First-principles data

Formula & Symmetry & System & Functional & Result \\
\hline
Sm2PuN4 & No. 55 & - & r2SCAN & energy separation to the next valence band of the same spin 0.00 eV \\
Rb$_{2}$Se$_{2}$ & P$\bar{6}$2m & phosphorus replacing selenium, site 2e, (x, y, z) = (0, 0, 0.3), μ limit with the lowest defect E$_{form}$ & r²SCAN+rVV10 with HSE06 band edges & formation energy in the +1 charge state with the Fermi level at the valence band maximum 2.04 eV; formation energy in the 0 charge state with the Fermi level at the valence band maximum 2.41 eV; formation energy in the -1 charge state with the Fermi level at the valence band maximum 3.96 eV \\